| Formula | Space group | Case | Method | Atom-projected moment m of the V atoms closest to the surface [μ_B] |
|---|---|---|---|---|
| Ti3VTe8 | R-3m, rhombohedral | (0001) face, terminated by 4 Te over Ti3V | r²SCAN+rVV10 | 1.78 |